Calculated properties

Zr₂Pt₂Zn intermetallic [No. 127]
functional: r2SCAN
4d orbital population per Zr atom (occupied states): 3.1
DOS-weighted average of E − E_F over occupied Zr 4d states: -2.72 eV
5d orbital population per Pt atom (occupied states): 8.9
DOS-weighted average of E − E_F over occupied Pt 5d states: -4.05 eV
3d orbital population per Zn atom (occupied states): 10
DOS-weighted average of E − E_F over occupied Zn 3d states: -7.13 eV

Sr₂Pd₄AgSn₃ intermetallic [No. 115]
functional: r2SCAN
4d orbital population per Pd atom (occupied states): 9.4
DOS-weighted average of E − E_F over occupied Pd 4d states: -3.09 eV
4d orbital population per Ag atom (occupied states): 9.9
DOS-weighted average of E − E_F over occupied Ag 4d states: -4.68 eV
5s orbital population per Sn atom (occupied states): 1.5
DOS-weighted average of E − E_F over occupied Sn 5s states: -7.56 eV